DFT results

compound & space group & functional & result \\
\hline
Tl$_{2}$GeClBr$_{5}$ & I4mm & PET-OMat-S (machine-learned potential) & volume of the unit cell 578.6 Å³; number of formula units Z 2 \\
SrPdO$_{3}$ & Cmcm & DFT-PBE & volume of the conventional unit cell (20 atoms) 252.6 Å³ \\